Calculated properties

tetragonal HoVO4 (space group No. 141) was studied in MS2, where its formation enthalpy equals -3.1 eV/atom. Within rVV10, trigonal ZrWPtS6 (space group No. 156) is found to have a formation enthalpy of -0.9 eV/atom. Within r²SCAN+rVV10, rhombohedral Th3BiSb3 (space group No. 161) is found to have a formation enthalpy of -1.0 eV/atom. InHfF6 (space group Fm-3m) was studied in DFT (r2SCAN), where its formation enthalpy equals -3.3 eV/atom. Within hybrid DFT (HSE06), trigonal Y4Ag4TeSe7 (space group No. 156) is found to have a formation enthalpy of -1.4 eV/atom. LaFe9Al4 (space group I4/mcm) was studied in DFT (r2SCAN), where its formation enthalpy equals -0.2 eV/atom. triclinic NbI5 (space group No. 2) was studied in rev-vdW-DF2, where its formation enthalpy equals -0.4 eV/atom. Experimentally, NbI5 (phase not stated) has a formation enthalpy of -64.7 kcal/mol (298 K). Within DFT (r2SCAN), monoclinic KH3Se2O8 (space group No. 14) is found to have a formation enthalpy of -1.0 eV/atom. tetragonal HfCo2Zn (space group No. 123) was studied in DFT (r2SCAN), where its formation enthalpy equals -0.2 eV/atom. Ti2TaRe3 (space group P3m1) was studied in DFT (LDA) (remark: doubtful: it includes the strain energy of another functional's geometry), where its formation enthalpy equals -0.3 eV/atom. cubic Lu4Rh7Ge6 (space group No. 229) was studied in DFT (r2SCAN), where its formation enthalpy equals -1.0 eV/atom. trigonal PNSe (space group No. 145) was studied in TM, where its formation enthalpy equals 0.0 eV/atom.